Computed values

Sc<sub>2</sub>Se<sub>2</sub>S [C2/m, No. 12] (at a temperature of 300 K) was studied in DFT-r2SCAN, where its cutoff frequency for 50% of the phonon heat transport in 100 nm grains equals 68 1/cm and its cutoff frequency for 90% of the phonon heat transport in 100 nm grains equals 177 1/cm.